First-principles data

Crystal & Symmetry & Method & Root mean square Fermi speed [×10⁶ m/s] & Coupling weighted logarithmic mean phonon energy [meV] & Coupling weighted root mean square phonon energy [meV] & Lambda times mean square phonon energy [meV²] & Phonon energy below which half of lambda lies [meV] & Highest phonon energy [meV] \\
\hline
Ga2Ti7O6 & C2/m & DFT-r2SCAN & 0.23 & 27 & 35 & 450 & 27 & 86 \\
TiNiP & Pnma, #62 & DFT-r2SCAN & 0.19 & 24 & 28 & 290 & 22 & 51 \\